At the DFT (r2SCAN) level, K₂SrV₄O₁₂ (potassium strontium vanadium oxide) (#125) (for T = 300 K) shows a median v_g of heat-carrying phonons of 1.9 km s⁻¹. At the r2SCAN+rVV10 level, KDy2Cl7 (P21/c) (at 300 K) shows a median velocity of phonons carrying heat along the worst-conducting direction of 0.98 km s⁻¹ and a median lifetime of the phonons responsible for heat conduction along the hardest heat-flow direction of 5.6 ps. According to r2SCAN+rVV10, SnSe (I4/m) (at 300 K) has a median v_g of heat-carrying phonons along the κ_max direction of 1.8 km s⁻¹ and a median phonon scattering time for heat-carrying modes in the direction of best heat conduction of 8.7 ps. According to DFT (r2SCAN), TmBi₂O₄Cl (#123) (for T = 300 K) has a median velocity of phonons carrying heat along the worst-conducting direction of 1.3 km s⁻¹ and a median lifetime of the phonons responsible for heat conduction along the hardest heat-flow direction of 24 ps. At the DFT (r2SCAN) level, NaNbS₂ (sodium niobium sulfide) (#194) (for T = 300 K) shows a median velocity of phonons carrying heat along the worst-conducting direction of 1.7 km s⁻¹ and a median lifetime of the phonons responsible for heat conduction along the hardest heat-flow direction of 14 ps. According to r2SCAN+rVV10, MnPSe₃ (#12) (for T = 600 K) has a median v_g of heat-carrying phonons along the κ_max direction of 2.0 km s⁻¹ and a median phonon scattering time for heat-carrying modes in the direction of best heat conduction of 7.3 ps. At the r2SCAN+rVV10 level, BaIn2Te2S2 (Cccm) (at 300 K) shows a median velocity of phonons carrying heat along the worst-conducting direction of 1.2 km s⁻¹ and a median lifetime of the phonons responsible for heat conduction along the hardest heat-flow direction of 16 ps. At the r2SCAN+rVV10 level, BaIn₂P₂ (barium indium phosphide) (#11) (for T = 300 K) shows a median v_g of heat-carrying phonons along the κ_max direction of 1.3 km s⁻¹ and a median phonon scattering time for heat-carrying modes in the direction of best heat conduction of 17 ps.